r2SCAN+U gives Na2CaFeCl6 (space group P1) a net moment m per formula unit of 4.0 Bohr magnetons.

DFT-r2SCAN gives cubic Mg-Nb compound MgNb (space group Pm3̄m) (remark: the magnetic order is undecided) a magnetic moment of 0.00 μB per formula unit.